Formula  Symmetry  Method  Remark  Bulk over shear modulus  Longitudinal sound speed [km/s]  Transverse sound speed [km/s]  Mean sound speed [km/s]  Debye temperature [K]  Minimum lattice thermal conductivity [W/(m K)]
LaPdZn  P63/mmc  DFT (r2SCAN)  metallic, and in good metals electrons carry most of the heat  6.66  3.45  1.22  1.39  146  0.41
La₂Mg₃Zn₂  C2/m, #12  DFT (r2SCAN)  metallic, and in good metals electrons carry most of the heat  2.39  3.91  2.03  2.27  230  0.51
BaCo₂(PO₄)₂  P3̄, #147  r²SCAN+U  -  3.74  5.36  2.38  2.69  321  0.91
La₂Cu₃Si₃  Amm2, #38  DFT (r2SCAN)  metallic, and in good metals electrons carry most of the heat  1.65  5.44  3.15  3.50  393  0.93
LiZrCoSn  F-43m  DFT (r2SCAN)  -  1.57  5.61  3.30  3.65  438  1.1
RbCeS₂  R3̄m, #166  r²SCAN+rVV10  -  1.71  4.33  2.48  2.76  265  0.54
Ag₄ZnGa₇  P3̄m1, #164  DFT (r2SCAN)  metallic, and in good metals electrons carry most of the heat  4.22  3.62  1.54  1.74  201  0.56
Zr2MoZn  P4/mmm  DFT (r2SCAN)  metallic, and in good metals electrons carry most of the heat  3.68  4.68  2.09  2.36  265  0.70
beta-LiFePO₄  -  r²SCAN+U  -  2.10  7.22  3.90  4.35  598  1.8
Mg₈Ir₂Pd  Immm, #71  DFT (r2SCAN)  metallic, and in good metals electrons carry most of the heat  3.10  4.41  2.09  2.35  268  0.70
Ba₃SrLa₂Te₆  C2/m, #12  r²SCAN+rVV10  metallic, and in good metals electrons carry most of the heat  1.82  3.59  2.03  2.25  199  0.37
LaY₂S₃  P3̄m1, #164  DFT (r2SCAN)  metallic, and in good metals electrons carry most of the heat  1.99  5.53  3.04  3.39  357  0.81
Ba3Rh2ZrO9  P63/mmc  DFT (r2SCAN)  metallic, and in good metals electrons carry most of the heat  2.23  5.79  3.06  3.43  424  1.1
Ba₈PtN₂  C2/m, #12  r²SCAN+rVV10  metallic, and in good metals electrons carry most of the heat  2.15  1.81  0.97  1.08  87  0.15
usovite-type Ba₂CaCoV₂F₁₄  -  r²SCAN+U  -  2.22  4.88  2.59  2.90  361  0.98
LaInF6  Fm-3m  DFT (r2SCAN)  -  2.90  5.56  2.70  3.04  326  0.79